Simulation summary

hexagonal close-packed Ru | N12 | volume of the unit cell (2 atoms): 26.81 Å³ | volume per atom: 13.40 Å³
BaCaCu2P2 (P-3m1, #164) | DFT (r2SCAN) | unit-cell volume: 124.1 Å³ | number of formula units Z: 1 | volume per atom: 20.68 Å³
IrV5 (Cmmm, #65) | DFT (PBEsol) | cell volume (Z = 2): 155.9 Å³ | volume per atom: 12.99 Å³
Ge2NiO6Sr (C2/c, #15) | PBE+U | unit-cell volume: 514.8 Å³ | number of atoms in the cell: 40
Au3Ga (Pm-3m) | SCAN | conventional cell volume: 66.75 Å³ | number of atoms in the cell: 4 | volume per atom: 16.69 Å³
CaAlGaSe4 (I-4) | DFT (PBEsol) | cell volume: 356.6 Å³ | number of formula units Z: 2
K2SnTe3 (Cmcm, #63) | DFT (r2SCAN) | unit-cell volume: 992.6 Å³ | number of formula units Z: 4 | volume per atom: 41.36 Å³
Au2In5Ti4 (P2/m, #10) | DFT (r2SCAN) | unit cell volume: 215.2 Å³ | number of formula units Z: 1